Simulation summary

crystal & symmetry & system & functional & remark & absolute Seebeck coefficient S(T = 300 K) at doping level N = 1e+18 cm⁻³ [μV K⁻¹] & absolute Seebeck coefficient S(T = 300 K) at doping level N = 1e+19 cm⁻³ [μV K⁻¹] & absolute Seebeck coefficient S(T = 300 K) at doping level N = 1e+20 cm⁻³ [μV K⁻¹] & absolute Seebeck coefficient S(T = 300 K) at doping level N = 1e+21 cm⁻³ [μV K⁻¹] \\
\hline
CdSe & R3m & mobile holes (h⁺) & r²SCAN+SOC & The undoped crystal's own electrons and holes change the coefficient by 10 μV/K or more up to 10¹⁸ per cm³ at 900 K, and the second set's often at heavier doping and lower temperature too. Those values hang on the gap, and on giving electrons and holes the same relaxation time. r2SCAN usually makes a gap too narrow. HSE06 gives these bands a gap of 1.44 eV & 514 & 318 & 141 & 41 \\